According to PBEsol, CrTi2NbN4 in C2/m, no. 12 has a volume of 9 Å³ per atom.
At the HSE06 level, interstitial Al in CaAl4O7 in C2/c shows a transition level above valence band (+3/+1) of 4.13 eV and a transition level below conduction band (+3/+1) of 1.70 eV.
According to r2SCAN, Sr7Pd2Ag2 in Imm2, no. 44 has a states at the Fermi level of 0.56 per eV per atom.
At the r2SCAN+SOC level, VRh2Pt6 in C2/m, no. 12 shows a magnetic anisotropy energy of 0.094 meV per magnetic atom and a spin magnetisation of 0.11 T.
According to r2SCAN+rVV10 with HSE06 band edges, interstitial Cu in Cu2MoS4 in P-42m (in the growth that favours it most) has a formation energy with Fermi level in mid gap of 0.31 eV.
According to r2SCAN, Ru2TiGe in P6_3/mmc, no. 194 has a formation energy of -0.3 eV per atom.
According to r2SCAN+rVV10 shifted to the HSE06 gap, C13H15Cl2NO3Ru in P-1, no. 2 has an onset of direct absorption at 1 per μm of 3.99 eV, a calculated onset above band gap of 0.07 eV, an onset of direct absorption at 10 per μm of 4.13 eV, a direct absorption at 589 nm of 0.00 per μm and an efficiency of an ideal solar cell 0.5 μm thick by direct absorption of 0.0 %.
At the r2SCAN level, the (10-10) facet of C40 TaGe2 in P6_422, no. 181 (top layer a half layer of Ta, then 2 Ge) shows a work function of 4.3 eV.